{"compound": "AuSc3N2", "space_group": "No. 194", "method": "DFT (r2SCAN)", "net magnetic moment per formula unit [μB]": 0.57}
{"compound": "Fe2Pd8Al", "space_group": "No. 12", "method": "DFT (PBEsol)", "net magnetic moment per formula unit [μB]": 7.84}
{"compound": "Li2Ni3RuO8", "space_group": "No. 1", "method": "r²SCAN+U", "net magnetic moment per formula unit [μB]": 0.00}
{"compound": "Mo2OS3", "space_group": "No. 8", "method": "DFT (r2SCAN)", "net magnetic moment per formula unit [μB]": 0.00}
{"compound": "CePtSn", "space_group": "No. 216", "method": "DFT (r2SCAN)", "net magnetic moment per formula unit [μB]": 0.00}
{"compound": "CdCl2-type CoCl2", "space_group": "R-3m", "method": "LDA+U", "remark": "other calculations of this phase find no net moment", "net magnetic moment per formula unit [μB]": 3.0}
{"compound": "TaCoNi", "space_group": "No. 107", "method": "DFT (LDA)", "net magnetic moment per formula unit [μB]": 0.08}
{"compound": "InGaCrAlO6", "space_group": "No. 146", "method": "OFR2", "remark": "another spin order may be lower", "net magnetic moment per formula unit [μB]": 3.0}
{"compound": "V6IrSi", "space_group": "No. 200", "method": "DFT (r2SCAN)", "net magnetic moment per formula unit [μB]": 0.00}
{"compound": "RbMgCl3", "space_group": "No. 194", "method": "r²SCAN+U", "net magnetic moment per formula unit [μB]": 0.00}
{"compound": "Cu2WO6", "space_group": "P42/mnm", "method": "DFT (r2SCAN)", "net magnetic moment per formula unit [μB]": 0.00}
{"compound": "In32GeBi30Te", "space_group": "No. 99", "method": "r²SCAN+rVV10", "net magnetic moment per formula unit [μB]": 0.00}
{"compound": "Co5Cu3", "space_group": "No. 187", "method": "AM05", "remark": "another spin order may be lower", "net magnetic moment per formula unit [μB]": 8.14}
{"compound": "β-ZrNBr", "method": "r²SCAN+D4", "net magnetic moment per formula unit [μB]": 0.00}
{"compound": "Mn2ZnAu3", "space_group": "No. 65", "method": "DFT (PBEsol)", "net magnetic moment per formula unit [μB]": 0.00}
{"compound": "VMnSb", "space_group": "No. 216", "method": "DFT (r2SCAN)", "net magnetic moment per formula unit [μB]": 0.91}
{"compound": "Ag2Cr2SnS6", "space_group": "C2/c", "method": "DFT (PBEsol)", "remark": "another spin order may be lower", "net magnetic moment per formula unit [μB]": 6.00}
{"compound": "PtAl", "space_group": "No. 187", "method": "DFT (PBE)", "net magnetic moment per formula unit [μB]": 0.00}
{"compound": "Sr2GeP4", "space_group": "No. 122", "method": "DFT (r2SCAN)", "net magnetic moment per formula unit [μB]": 0.00}
{"compound": "Rb2K3PuO6", "space_group": "No. 12", "method": "r²SCAN+U", "net magnetic moment per formula unit [μB]": 1.00}
{"compound": "PbCuIO6", "space_group": "No. 149", "method": "DFT (r2SCAN)", "net magnetic moment per formula unit [μB]": 0.00}
{"compound": "Ti2MoMn3", "space_group": "No. 123", "method": "WC", "net magnetic moment per formula unit [μB]": 0.08}
{"compound": "AuCu3-type YTl3", "space_group": "No. 221", "method": "DFT (r2SCAN)", "net magnetic moment per formula unit [μB]": 0.00}
{"compound": "CsSc25Hf5Se32S16", "space_group": "No. 10", "method": "r²SCAN+rVV10", "net magnetic moment per formula unit [μB]": 0.00}
{"compound": "Fe8Au", "space_group": "No. 12", "method": "hybrid DFT (HSE06)", "remark": "another spin order may be lower", "net magnetic moment per formula unit [μB]": 23.21}
{"compound": "Mn2Ni2SiAs", "space_group": "R3m", "method": "DFT (r2SCAN)", "net magnetic moment per formula unit [μB]": 7.12}
{"compound": "AlRhF8", "space_group": "C2/m", "method": "DFT (r2SCAN)", "net magnetic moment per formula unit [μB]": 0.00}
{"compound": "Ba3Hf4Ta4O21", "space_group": "No. 63", "method": "DFT (r2SCAN)", "net magnetic moment per formula unit [μB]": 0.00}
{"compound": "RbTlBr3", "space_group": "No. 12", "method": "r²SCAN+rVV10", "net magnetic moment per formula unit [μB]": 0.00}
{"compound": "WP6O9", "space_group": "P63/mmc", "method": "DFT (r2SCAN)", "net magnetic moment per formula unit [μB]": 0.00}
{"compound": "Ti4Co4Si7", "space_group": "No. 139", "method": "DFT (r2SCAN)", "net magnetic moment per formula unit [μB]": 0.00}
{"compound": "Ru2Ir4CoCu", "space_group": "No. 21", "method": "hybrid DFT (HSE06)", "remark": "another spin order may be lower", "net magnetic moment per formula unit [μB]": 4.92}